Formula; Space group; System; Functional; Remark; Result
Zr2TiRh3; Immm; -; r2SCAN; -; "shortest Ti–Rh bond length 2.59 Å; shortest Zr–Rh bond length 2.74 Å"
AcVO4; P21/c; H_i; the study of a defect (r2SCAN, against HSE06's band edges); -; defect formation energy E_f (EF at midgap, most favorable chemical potentials) 0.30 eV
TaVGe2; Cmmm; -; r2SCAN; the magnetic order is undecided; net spin moment 0.00 Bohr magnetons per atom
IrSF; R3m; at 300 K; r2SCAN+rVV10; -; "lattice thermal conductivity 32 W m-1 K-1; lattice thermal conductivity κ_pure of isotopically pure material 32 W m-1 K-1; lattice thermal conductivity including grain-boundary scattering (100 nm grains) 15 W m-1 K-1; lattice thermal diffusivity 14 mm²/s; isochoric heat capacity Cv 2.26 MJ/(m³ K); mode-heat-capacity-weighted average anharmonic linewidth as a percentage of frequency 1.2"
Rb3InP2; P-1; -; r2SCAN+rVV10; -; "elastic modulus c44 9.6 GPa; elastic modulus c55 10.6 GPa; elastic modulus c66 8.5 GPa; elastic modulus c14 -1.2 GPa; elastic modulus c15 0.4 GPa; elastic modulus c16 -3.6 GPa"
RbK4CuO2Se; P4/mmm; -; PBEsol; -; calculated direct band gap 1.147 eV
Sc9MgIn2; P4/mmm; -; r2SCAN; -; "average Bader charge of Sc 0.64 e; average Bader charge of In -2.45 e"
MgNb2Rh3; P4/mmm; -; OFR2; -; average DOS within approximately ±0.2 eV of the Fermi level 0.906 states/eV per atom